- Sn$_{3}$TeSe$_{2}$ [Pnma], temperature: 300: r2SCAN+rVV10 lattice thermal conductivity along the most conductive direction at 300 K (BTE, r2SCAN) 1.60 W/mK, average LTC at 300 K excluding isotope scattering, from r2SCAN Boltzmann transport calculations 1.09 W/mK, r2SCAN BTE 4ph share of heat-carrying phonon scattering at T = 300 K 12.7 %, phonon mean free path at which the normalized cumulative κ$_{L}$ reaches 0.5 (BTE with r2SCAN, T = 300 K) 16.5 nm, lattice thermal conductivity κ$_{a}$ at 300 K from r2SCAN BTE calculations 0.70 W/mK, lattice thermal conductivity along the b axis at 300 K (BTE, r2SCAN) 1.60 W/mK
- Mg$_{2}$CdTe$_{3}$ [Imm2], temperature: 300: r2SCAN+rVV10 lattice thermal conductivity along the most conductive direction at 300 K (BTE, r2SCAN) 6.17 W/mK, average LTC at 300 K excluding isotope scattering, from r2SCAN Boltzmann transport calculations 5.52 W/mK, r2SCAN BTE 4ph share of heat-carrying phonon scattering at T = 300 K 20.0 %, phonon mean free path at which the normalized cumulative κ$_{L}$ reaches 0.5 (BTE with r2SCAN, T = 300 K) 143.1 nm, lattice thermal conductivity κ$_{a}$ at 300 K from r2SCAN BTE calculations 6.17 W/mK, lattice thermal conductivity along the b axis at 300 K (BTE, r2SCAN) 4.99 W/mK
- arsenopyrite-type FeAsTe: r²SCAN lattice thermal conductivity along the most conductive direction at 300 K (BTE, r2SCAN) 19.57 W/mK
- gold(III) phosphate (AuPO$_{4}$) [C2/c]: r²SCAN lattice thermal conductivity along the most conductive direction at 300 K (BTE, r2SCAN) 17.44 W/mK, lattice thermal conductivity enhancement on isotopic purification at 300 K (r2SCAN) 0.04 %